Computed values

monoclinic Au₆Zn₂Sn [C2/m, monoclinic] | DFT (r2SCAN) | energy above the ground-state hull: 73 meV/atom | cohesive energy (E_coh): 3.05 eV/atom | DOS at E_F: 0.29 per eV per atom | Sommerfeld parameter γ from the bare DOS at E_F: 6.21 mJ/(mol K²) | crystallographic density D_x: 14.48 g/cc | formation enthalpy with spin-orbit coupling: -0.083 eV/atom
cubic TiFeNiGa [F4̄3m, cubic] | DFT (r2SCAN) | energy above the ground-state hull: 30 meV/atom | cohesive energy (E_coh): 4.62 eV/atom | DOS at E_F: 0.43 per eV per atom | Sommerfeld parameter γ from the bare DOS at E_F: 4.00 mJ/(mol K²) | crystallographic density D_x: 7.71 g/cc
CoNi2Ga6 [P-3m1] | DFT (r2SCAN) | energy above the ground-state hull: 86 meV/atom | cohesive energy (E_coh): 3.69 eV/atom | DOS at E_F: 0.47 per eV per atom | Sommerfeld parameter γ from the bare DOS at E_F: 9.90 mJ/(mol K²) | crystallographic density D_x: 7.42 g/cc
tetragonal CaNi₄Cu₈ [I4/mmm, tetragonal] | DFT (r2SCAN) | energy above the ground-state hull: 29 meV/atom | cohesive energy (E_coh): 4.01 eV/atom | DOS at E_F: 0.51 per eV per atom | Sommerfeld parameter γ from the bare DOS at E_F: 15.7 mJ/(mol K²) | crystallographic density D_x: 8.00 g/cc
cubic PdAgZn₂ [Fm3̄m, cubic] | DFT (r2SCAN) | energy above the ground-state hull: 34 meV/atom | cohesive energy (E_coh): 2.78 eV/atom | DOS at E_F: 0.29 per eV per atom | Sommerfeld parameter γ from the bare DOS at E_F: 2.76 mJ/(mol K²) | crystallographic density D_x: 9.78 g/cc
tetragonal La₂Au₄Al₃Si [P4̄m2, tetragonal] | DFT (r2SCAN) | energy above the ground-state hull: 40 meV/atom | cohesive energy (E_coh): 4.47 eV/atom | DOS at E_F: 0.51 per eV per atom | Sommerfeld parameter γ from the bare DOS at E_F: 12.1 mJ/(mol K²) | crystallographic density D_x: 9.53 g/cc | formation enthalpy with spin-orbit coupling: -0.809 eV/atom
theta-CuAl₂ | DFT (r2SCAN) | energy above the ground-state hull: 52 meV/atom | cohesive energy (E_coh): 3.85 eV/atom | DOS at E_F: 0.32 per eV per atom | Sommerfeld parameter γ from the bare DOS at E_F: 2.28 mJ/(mol K²) | crystallographic density D_x: 4.52 g/cc; vs expt.: density 4.27 g/cm³ (θ)
ZrMnSn [P63/mmc] | DFT (r2SCAN) | energy above the ground-state hull: 43 meV/atom | cohesive energy (E_coh): 4.44 eV/atom | DOS at E_F: 0.70 per eV per atom | Sommerfeld parameter γ from the bare DOS at E_F: 4.98 mJ/(mol K²) | crystallographic density D_x: 7.49 g/cc | formation enthalpy with spin-orbit coupling: -0.385 eV/atom
tetragonal Nb₄CoSi [P4/mcc, tetragonal] | DFT (r2SCAN) | energy above the ground-state hull: 25 meV/atom | cohesive energy (E_coh): 6.20 eV/atom | DOS at E_F: 0.87 per eV per atom | Sommerfeld parameter γ from the bare DOS at E_F: 12.30 mJ/(mol K²) | crystallographic density D_x: 7.97 g/cc
orthorhombic Ni₂Pd₄As₃ [Amm2, orthorhombic] | DFT (r2SCAN) | energy above the ground-state hull: 32 meV/atom | cohesive energy (E_coh): 4.14 eV/atom | DOS at E_F: 0.60 per eV per atom | Sommerfeld parameter γ from the bare DOS at E_F: 12.78 mJ/(mol K²) | crystallographic density D_x: 9.82 g/cc
CaMgAgIn [F-43m] | DFT (r2SCAN) | energy above the ground-state hull: 88 meV/atom | cohesive energy (E_coh): 2.58 eV/atom | DOS at E_F: 0.48 per eV per atom | Sommerfeld parameter γ from the bare DOS at E_F: 4.56 mJ/(mol K²) | crystallographic density D_x: 5.16 g/cc
monoclinic KPd₂Sb₂ [C2/m, monoclinic] | r²SCAN+rVV10 | energy above the ground-state hull: 1 meV/atom | cohesive energy (E_coh): 3.59 eV/atom | DOS at E_F: 0.35 per eV per atom | Sommerfeld parameter γ from the bare DOS at E_F: 4.10 mJ/(mol K²) | crystallographic density D_x: 6.75 g/cc | formation enthalpy with spin-orbit coupling: -0.503 eV/atom